First-principles data

- NiIrCu2 [C2/m]: r²SCAN plasma frequency 5.04 eV, square root of the mean-square Fermi velocity 3.97 ×10⁵ m/s, ρ<sub>0</sub> × λ 8.99 ×10⁻¹⁶ Ω m², min. plasma freq. 2.82 eV, largest principal plasma frequency 6.54 eV, electrical resistivity times electron mean free path (ρ·λ) for transport along the best axis 5.92 ×10⁻¹⁶ Ω m²
- OsTa<sub>2</sub>B<sub>2</sub> [No. 128]: r²SCAN plasma frequency 3.22 eV, square root of the mean-square Fermi velocity 3.51 ×10⁵ m/s, ρ<sub>0</sub> × λ 17.9 ×10⁻¹⁶ Ω m², min. plasma freq. 3.14 eV, largest principal plasma frequency 3.38 eV, electrical resistivity times electron mean free path (ρ·λ) for transport along the best axis 16.1 ×10⁻¹⁶ Ω m²
- La3Si4 [Immm]: r²SCAN plasma frequency 3.22 eV, square root of the mean-square Fermi velocity 4.19 ×10⁵ m/s, ρ<sub>0</sub> × λ 21.8 ×10⁻¹⁶ Ω m², min. plasma freq. 2.51 eV, largest principal plasma frequency 3.87 eV, electrical resistivity times electron mean free path (ρ·λ) for transport along the best axis 16.3 ×10⁻¹⁶ Ω m²
- GaNi<sub>7</sub>B<sub>2</sub> [No. 139]: r²SCAN plasma frequency 3.26 eV, square root of the mean-square Fermi velocity 2.68 ×10⁵ m/s, ρ<sub>0</sub> × λ 13.7 ×10⁻¹⁶ Ω m², min. plasma freq. 2.63 eV, largest principal plasma frequency 3.54 eV, electrical resistivity times electron mean free path (ρ·λ) for transport along the best axis 11.9 ×10⁻¹⁶ Ω m²
- OsTh<sub>2</sub>I<sub>2</sub> [No. 166]: r2SCAN+rVV10 plasma frequency 1.77 eV, square root of the mean-square Fermi velocity 4.22 ×10⁵ m/s, ρ<sub>0</sub> × λ 68.5 ×10⁻¹⁶ Ω m², min. plasma freq. 0.21 eV, largest principal plasma frequency 2.17 eV, electrical resistivity times electron mean free path (ρ·λ) for transport along the best axis 45.9 ×10⁻¹⁶ Ω m²
- NiCo<sub>2</sub>Hf<sub>2</sub> [No. 71]: r²SCAN plasma frequency 2.75 eV, square root of the mean-square Fermi velocity 2.38 ×10⁵ m/s, ρ<sub>0</sub> × λ 17.0 ×10⁻¹⁶ Ω m², min. plasma freq. 2.47 eV, largest principal plasma frequency 2.97 eV, electrical resistivity times electron mean free path (ρ·λ) for transport along the best axis 15.0 ×10⁻¹⁶ Ω m²
- In<sub>6</sub>Pt<sub>5</sub>Sr<sub>3</sub> [No. 59]: r²SCAN plasma frequency 3.70 eV, square root of the mean-square Fermi velocity 4.84 ×10⁵ m/s, ρ<sub>0</sub> × λ 18.7 ×10⁻¹⁶ Ω m², min. plasma freq. 2.31 eV, largest principal plasma frequency 4.91 eV, electrical resistivity times electron mean free path (ρ·λ) for transport along the best axis 11.0 ×10⁻¹⁶ Ω m²
- La4Y3Mg [P4/mmm]: r²SCAN plasma frequency 2.70 eV, square root of the mean-square Fermi velocity 3.21 ×10⁵ m/s, ρ<sub>0</sub> × λ 23.4 ×10⁻¹⁶ Ω m², min. plasma freq. 1.26 eV, largest principal plasma frequency 3.19 eV, electrical resistivity times electron mean free path (ρ·λ) for transport along the best axis 16.9 ×10⁻¹⁶ Ω m²
- Ti2PtCu [P21/m]: r²SCAN plasma frequency 2.83 eV, square root of the mean-square Fermi velocity 2.94 ×10⁵ m/s, ρ<sub>0</sub> × λ 20.1 ×10⁻¹⁶ Ω m², min. plasma freq. 2.40 eV, largest principal plasma frequency 3.45 eV, electrical resistivity times electron mean free path (ρ·λ) for transport along the best axis 14.7 ×10⁻¹⁶ Ω m²
- SnAlAg<sub>2</sub> [No. 123]: r²SCAN plasma frequency 7.24 eV, square root of the mean-square Fermi velocity 11.5 ×10⁵ m/s, ρ<sub>0</sub> × λ 11.6 ×10⁻¹⁶ Ω m², min. plasma freq. 5.82 eV, largest principal plasma frequency 7.85 eV, electrical resistivity times electron mean free path (ρ·λ) for transport along the best axis 10.3 ×10⁻¹⁶ Ω m²
- Sn<sub>2</sub>PtMg<sub>2</sub> [No. 2]: r²SCAN plasma frequency 4.44 eV, square root of the mean-square Fermi velocity 6.85 ×10⁵ m/s, ρ<sub>0</sub> × λ 18.8 ×10⁻¹⁶ Ω m², min. plasma freq. 3.39 eV, largest principal plasma frequency 5.19 eV, electrical resistivity times electron mean free path (ρ·λ) for transport along the best axis 15.1 ×10⁻¹⁶ Ω m²
- Bi<sub>2</sub>PdBa [No. 63]: r2SCAN+rVV10 plasma frequency 3.45 eV, square root of the mean-square Fermi velocity 6.76 ×10⁵ m/s, ρ<sub>0</sub> × λ 29.3 ×10⁻¹⁶ Ω m², min. plasma freq. 2.22 eV, largest principal plasma frequency 4.30 eV, electrical resistivity times electron mean free path (ρ·λ) for transport along the best axis 19.1 ×10⁻¹⁶ Ω m²
- InNi<sub>4</sub>Ca<sub>2</sub>As<sub>3</sub> [No. 115]: r²SCAN plasma frequency 4.37 eV, square root of the mean-square Fermi velocity 4.50 ×10⁵ m/s, ρ<sub>0</sub> × λ 11.9 ×10⁻¹⁶ Ω m², min. plasma freq. 4.05 eV, largest principal plasma frequency 4.53 eV, electrical resistivity times electron mean free path (ρ·λ) for transport along the best axis 10.9 ×10⁻¹⁶ Ω m²
- Nb5B6 [Cmmm]: r²SCAN plasma frequency 4.99 eV, square root of the mean-square Fermi velocity 6.20 ×10⁵ m/s, ρ<sub>0</sub> × λ 12.8 ×10⁻¹⁶ Ω m², min. plasma freq. 4.70 eV, largest principal plasma frequency 5.23 eV, electrical resistivity times electron mean free path (ρ·λ) for transport along the best axis 11.6 ×10⁻¹⁶ Ω m²
- TiCoNi2 [P4/mmm]: r²SCAN plasma frequency 3.21 eV, square root of the mean-square Fermi velocity 3.23 ×10⁵ m/s, ρ<sub>0</sub> × λ 21.3 ×10⁻¹⁶ Ω m², min. plasma freq. 3.03 eV, largest principal plasma frequency 3.53 eV, electrical resistivity times electron mean free path (ρ·λ) for transport along the best axis 16.5 ×10⁻¹⁶ Ω m²
- BaAgAlSn2 [I-4m2]: r²SCAN plasma frequency 2.81 eV, square root of the mean-square Fermi velocity 6.00 ×10⁵ m/s, ρ<sub>0</sub> × λ 40.3 ×10⁻¹⁶ Ω m², min. plasma freq. 2.34 eV, largest principal plasma frequency 3.02 eV, electrical resistivity times electron mean free path (ρ·λ) for transport along the best axis 35.7 ×10⁻¹⁶ Ω m²
- InNi<sub>2</sub>O<sub>4</sub> [No. 227]: r2SCAN+U plasma frequency 1.74 eV, square root of the mean-square Fermi velocity 1.75 ×10⁵ m/s, ρ<sub>0</sub> × λ 31.4 ×10⁻¹⁶ Ω m², transport spin polarization P<sub>t</sub> 100 %
- Ru<sub>4</sub>FeZr<sub>5</sub> [No. 123]: r²SCAN plasma frequency 3.52 eV, square root of the mean-square Fermi velocity 4.96 ×10⁵ m/s, ρ<sub>0</sub> × λ 22.0 ×10⁻¹⁶ Ω m², min. plasma freq. 2.52 eV, largest principal plasma frequency 3.93 eV, electrical resistivity times electron mean free path (ρ·λ) for transport along the best axis 17.7 ×10⁻¹⁶ Ω m²
- GaZn<sub>2</sub>Ag [No. 160]: r²SCAN plasma frequency 8.60 eV, square root of the mean-square Fermi velocity 12.8 ×10⁵ m/s, ρ<sub>0</sub> × λ 8.91 ×10⁻¹⁶ Ω m², min. plasma freq. 8.08 eV, largest principal plasma frequency 8.85 eV, electrical resistivity times electron mean free path (ρ·λ) for transport along the best axis 8.35 ×10⁻¹⁶ Ω m²
- Bi<sub>8</sub>ZnBa<sub>4</sub> [No. 25]: r2SCAN+rVV10 plasma frequency 3.59 eV, square root of the mean-square Fermi velocity 7.49 ×10⁵ m/s, ρ<sub>0</sub> × λ 31.4 ×10⁻¹⁶ Ω m², min. plasma freq. 0.89 eV, largest principal plasma frequency 4.62 eV, electrical resistivity times electron mean free path (ρ·λ) for transport along the best axis 19.9 ×10⁻¹⁶ Ω m²
- Zn<sub>2</sub>AgPt<sub>9</sub> [No. 123]: r²SCAN plasma frequency 5.00 eV, square root of the mean-square Fermi velocity 4.14 ×10⁵ m/s, ρ<sub>0</sub> × λ 9.03 ×10⁻¹⁶ Ω m², min. plasma freq. 4.80 eV, largest principal plasma frequency 5.11 eV, electrical resistivity times electron mean free path (ρ·λ) for transport along the best axis 8.65 ×10⁻¹⁶ Ω m²
- Pt<sub>2</sub>CoO<sub>6</sub> [No. 162]: r2SCAN+U plasma frequency 0.89 eV, square root of the mean-square Fermi velocity 1.46 ×10⁵ m/s, ρ<sub>0</sub> × λ 98.3 ×10⁻¹⁶ Ω m², min. plasma freq. 0.64 eV, largest principal plasma frequency 1.00 eV, electrical resistivity times electron mean free path (ρ·λ) for transport along the best axis 82.6 ×10⁻¹⁶ Ω m²
- U<sub>3</sub>InLi<sub>3</sub>Se<sub>8</sub> [No. 166]: r²SCAN plasma frequency 1.65 eV, square root of the mean-square Fermi velocity 3.22 ×10⁵ m/s, ρ<sub>0</sub> × λ 60.3 ×10⁻¹⁶ Ω m², min. plasma freq. 0.43 eV, largest principal plasma frequency 2.00 eV, electrical resistivity times electron mean free path (ρ·λ) for transport along the best axis 41.3 ×10⁻¹⁶ Ω m²
- ScHfCu2Al4 [Amm2]: r²SCAN plasma frequency 3.35 eV, square root of the mean-square Fermi velocity 3.85 ×10⁵ m/s, ρ<sub>0</sub> × λ 18.6 ×10⁻¹⁶ Ω m², min. plasma freq. 2.99 eV, largest principal plasma frequency 3.75 eV, electrical resistivity times electron mean free path (ρ·λ) for transport along the best axis 15.2 ×10⁻¹⁶ Ω m²
- B33 NiHf: r²SCAN plasma frequency 3.89 eV, square root of the mean-square Fermi velocity 4.13 ×10⁵ m/s, ρ<sub>0</sub> × λ 14.3 ×10⁻¹⁶ Ω m², min. plasma freq. 3.59 eV, largest principal plasma frequency 4.32 eV, electrical resistivity times electron mean free path (ρ·λ) for transport along the best axis 11.7 ×10⁻¹⁶ Ω m²
- K3Zn4F12 [Im-3m]: r²SCAN plasma frequency 1.93 eV, square root of the mean-square Fermi velocity 2.46 ×10⁵ m/s, ρ<sub>0</sub> × λ 32.8 ×10⁻¹⁶ Ω m²
- AuCuCa<sub>2</sub>As<sub>2</sub> [No. 187]: r²SCAN plasma frequency 0.66 eV, square root of the mean-square Fermi velocity 4.82 ×10⁵ m/s, ρ<sub>0</sub> × λ 629 ×10⁻¹⁶ Ω m², min. plasma freq. 0.23 eV, largest principal plasma frequency 0.79 eV, electrical resistivity times electron mean free path (ρ·λ) for transport along the best axis 459 ×10⁻¹⁶ Ω m²
- tricopper antimonide [No. 194]: r²SCAN plasma frequency 5.08 eV, square root of the mean-square Fermi velocity 7.91 ×10⁵ m/s, ρ<sub>0</sub> × λ 15.5 ×10⁻¹⁶ Ω m², min. plasma freq. 4.88 eV, largest principal plasma frequency 5.47 eV, electrical resistivity times electron mean free path (ρ·λ) for transport along the best axis 13.8 ×10⁻¹⁶ Ω m²
- ZnRh<sub>2</sub>Zr [No. 225]: r²SCAN plasma frequency 3.09 eV, square root of the mean-square Fermi velocity 5.48 ×10⁵ m/s, ρ<sub>0</sub> × λ 30.5 ×10⁻¹⁶ Ω m²
- Ag<sub>2</sub>SbSe<sub>2</sub>S [No. 36]: r2SCAN+rVV10 plasma frequency 1.86 eV, square root of the mean-square Fermi velocity 2.05 ×10⁵ m/s, ρ<sub>0</sub> × λ 32.6 ×10⁻¹⁶ Ω m², min. plasma freq. 1.73 eV, largest principal plasma frequency 2.02 eV, electrical resistivity times electron mean free path (ρ·λ) for transport along the best axis 31.3 ×10⁻¹⁶ Ω m²
- Al<sub>2</sub>Mg [No. 194]: r²SCAN plasma frequency 6.80 eV, square root of the mean-square Fermi velocity 9.88 ×10⁵ m/s, ρ<sub>0</sub> × λ 11.0 ×10⁻¹⁶ Ω m², min. plasma freq. 6.79 eV, largest principal plasma frequency 6.80 eV, electrical resistivity times electron mean free path (ρ·λ) for transport along the best axis 10.8 ×10⁻¹⁶ Ω m²
- Zn<sub>2</sub>Cu<sub>3</sub>Ti<sub>4</sub> [No. 12]: r²SCAN plasma frequency 2.61 eV, square root of the mean-square Fermi velocity 2.42 ×10⁵ m/s, ρ<sub>0</sub> × λ 18.8 ×10⁻¹⁶ Ω m², min. plasma freq. 2.12 eV, largest principal plasma frequency 3.04 eV, electrical resistivity times electron mean free path (ρ·λ) for transport along the best axis 13.7 ×10⁻¹⁶ Ω m²